Calculated properties

AsSeCl (P3m1) by rVV10 => unit cell volume 73.96 Å³, number of formula units Z 1
Li₂CdIn (F4̄3m) by DFT (r2SCAN) => unit cell volume 302.7 Å³, number of atoms in the cell 16
La₅Sb (Cmmm) by DFT (r2SCAN) => unit cell volume 405.1 Å³, number of formula units Z 2
HoCoGe (Pnma) by DFT (r2SCAN) => unit cell volume 207.8 Å³, number of atoms in the cell 12
KO₃Br (R3m) by DFT-PBE => unit cell volume (hexagonal axes, Z = 3) 281.1 Å³
Pt₄Mg₃Al (I4/mmm) by DFT-PBEsol => unit cell volume 240.1 Å³, number of atoms in the cell 16
Sr₃GeO (R3̄) by r2SCAN+rVV10 => unit cell volume (hexagonal axes) 845.4 Å³, number of atoms in the cell 30, volume per atom 28.18 Å³
Fe₄S₂TeSe (P4mm) by r2SCAN+D3(BJ) => unit cell volume 142.8 Å³, number of formula units Z 1
PdNi₅Te₄Se₄ (Imm2) by MACE-MPA-0 (machine-learned potential) => unit cell volume (Z = 2) 571.8 Å³
Mn₃PdS₆ (C2/m) by DFT (r2SCAN) => unit cell volume 364.6 Å³, number of atoms in the cell 20, volume per atom 18.23 Å³
Ba4Pd4Si3 (C2/c) by DFT (r2SCAN) => unit cell volume (44 atoms) 1156 Å³
BaCaMgSe₃ (Cmcm) by r2SCAN+rVV10 => unit cell volume (Z = 4) 674.2 Å³
La4Pd3PtSi4 (C2) by DFT (r2SCAN) => unit cell volume (24 atoms) 536.5 Å³
Ba2LaHfO6 (C2/m) by DFT (r2SCAN) => unit cell volume (Z = 2) 333.8 Å³
CdAlF6 (R-3) by r2SCAN+SOC => unit cell volume (hexagonal axes) 298.9 Å³, number of atoms in the cell 24, volume per atom 12.46 Å³
Ba₈Ti₃Nb₄O₂₄ (P3̄m1) by hybrid DFT (HSE06) => unit cell volume 530.8 Å³, number of formula units Z 1, volume per atom 13.61 Å³